Simulation summary

Compound; Space group; Case; Theory; Li vacancy migration barrier along the lowest-energy path (machine-learning potential) [eV]
rhombohedral Li5ON; R-3m; ion: Li, by: vacancy, directions: 1; a learned potential (on structures that it relaxed and DFT didn't); 0.06